1. Cd3Zn2Se2Te3 (R3m): PET-OMAD-S (machine-learned potential) unit-cell volume (hexagonal axes) 879.3 Å³, number of formula units Z 3